Calculated properties

At the r2SCAN+rVV10 level, Ba4InI2Br (space group P2/m) shows a states at the Fermi level per eV per atom of its element (Ba 5d) of 0.51, a states at the Fermi level per eV per atom of its element (In 5s) of 0.003, a states at the Fermi level per eV per atom of its element (In 5p) of 0.60, a states at the Fermi level per eV per atom of its element (I 5p) of 0.024 and a states at the Fermi level per eV per atom of its element (Br 4p) of 0.016.

At the r2SCAN with HSE06 band edges level, Al at the Zn position in Sr₂ZnMoO₆ (space group I4/m, No. 87) (in the growth that favours it most) (remark: further charges may be stable) shows a formation energy with Fermi level at valence band top (charge +1) of -3.15 eV.

According to DFT (r2SCAN), BaAgIn3 (space group Cmcm) has a reflectance (450 nm) of 56 %, a reflectance (550 nm) of 52 %, a reflectance (633 nm) of 57 % and a reflectance (650 nm) of 58 %.

According to DFT (r2SCAN), KNaTaWO₆ (space group P4bm, No. 100) has a phonon-limited resistivity at 300 K along the best direction in r2SCAN of 18.45 μΩ cm.

At the hybrid DFT (HSE06) level, Ge2SiN4 (space group P21/m) shows a computed band gap of 4.49 eV.

At the r2SCAN+rVV10 level, PS (space group P2₁/c, No. 14) shows a shear modulus of 7.9 GPa, a Young's modulus of 20.0 GPa, a Poisson ratio of 0.27, a density of 2.18 g/cm³, a hydrostatic bulk modulus of 11.3 GPa and a universal anisotropy index of 4.6. As measured, PS (α, C2/c) has a density of 2.22 g/cm³.

According to HSE06+SOC, hole transport in Cu₂HgSiSe₂S₂ (space group C2, No. 5) has a highest power factor over relaxation time (300 K) of 16 ×10¹⁰ W/(m K² s), a highest power factor over relaxation time (600 K) of 48 ×10¹⁰ W/(m K² s) and a highest power factor over relaxation time (900 K) of 75 ×10¹⁰ W/(m K² s).

At the hybrid DFT (HSE06) level, Rb₃Np₂PuS₆ (space group C2/m, No. 12) shows a computed least direct gap of 1.66 eV.

According to DFT (r2SCAN), TlAc(SeO4)2 (space group C2/m) has an energy above hull of 35 meV/atom, a cohesive energy of 4.27 eV/atom, a density of 5.42 g/cm³ and a formation energy with spin-orbit coupling of -1.468 eV/atom.

At the DFT (r2SCAN) level, Cd₂HfZrN₄ (space group Imma, No. 74) (Imma order with 46% unlike pairs) shows a volume of 12.8 Å³ per atom.

According to r2SCAN+rVV10, the (0001) facet of GaGeAsS (space group P3m1, No. 156) (As termination above Ge, from the bulk band edges) has a surface ionization energy of 5.31 eV.

At the DFT (r2SCAN) level, ordered Y₂Se₀.₅Te₂.₅ (space group C2/m, No. 12) shows a volume of 34.1 Å³ per atom.

At the DFT (r2SCAN) level, alpha-Co (space group P6₃/mmc, No. 194) (+4.5% shear strain between [1-100] and [0001]) (remark: doubtful: the cells may differ in a second way, such as a distortion that only some of them made, so their differences needn't come from the stated change) shows a lowest optical phonon at the zone centre (negative if imaginary) of 144.7 cm⁻¹.

According to r2SCAN+rVV10, NaLiBa₂Br₆ (space group P2₁/c, No. 14) has an electron density of states mass of 0.34 m_e, an effective density of conduction states at 300 K of 5e+18 per cm³, a distance to the next conduction band of 0.27 eV, a hole mass of 2.2 m_e, a hole density of states mass of 2.2 m_e and an effective density of valence states at 300 K of 8.4e+19 per cm³.

According to DFT (r2SCAN), Ta₂Nb₄Mo (space group P1̄, No. 2) has an absorption of a small sphere in water (400 to 700 nm) of 13 μm²/μm³ and an absorption of a small sphere in water (700 to 1350 nm) of 4.5 μm²/μm³.

At the DFT (r2SCAN) level, Ca₂InRh₃O₈ (space group R3m, No. 160) shows an electron effective mass of 0.77 electron masses.

According to DFT (r2SCAN), Ba₄Cu₃Au (space group Pmm2, No. 25) has a reflectance (450 nm) of 41 %, a reflectance (550 nm) of 53 %, a reflectance (633 nm) of 56 % and a reflectance (650 nm) of 57 %.

At the r2SCAN+rVV10 level, C16H26Cl4N2O8Pt (space group P-1) shows an elastic constant (C45) of -3.3 GPa, an elastic constant (C46) of 3.0 GPa and an elastic constant (C56) of -1.4 GPa.

According to DFT (r2SCAN), CoPt₂Zn (space group P4/mmm, No. 123) has a cohesive energy of 4.76 eV/atom, a density of 15.49 g/cm³ and a formation energy with spin-orbit coupling of -0.349 eV/atom.

At the DFT (r2SCAN) level, the (110) facet of Bi₃CuO₆ (space group P2/m, No. 10) (O termination above O and BiO, from the bulk band edges) shows a surface electron affinity of 4.98 eV.

At the DFT (r2SCAN) level, Ti₃InO (space group Cmmm, No. 65) shows a density of states within about 0.2 eV of the Fermi level of 0.672 states/eV per atom.

At the DFT (r2SCAN) level, Y₂AgIn₈ (space group P4/mmm, No. 123) shows a mean Bader basin volume (Y) of 17.5 Å³, a mean Bader basin volume (Ag) of 21.1 Å³ and a mean Bader basin volume (In) of 26.8 Å³.

According to HSE06+SOC, K₅AuP₂ (space group P6₃/mmc, No. 194) has a undoped Seebeck coefficient (900 K) of -596 μV/K.

At the HISS level, Zr₃In₂Al (space group P4/mmm, No. 123) shows a computed band gap of 0.00 eV.